hcp Sm (P63/mmc) was studied in r2SCAN meta-GGA, where its mean Sm Bader volume equals 34.8 Å3. Within r2SCAN meta-GGA, Ta2V3Mo3 (Immm) is found to have a mean Ta Bader volume of 16.8 Å3, a mean V Bader volume of 11.3 Å3 and a mean Mo Bader volume of 18.2 Å3.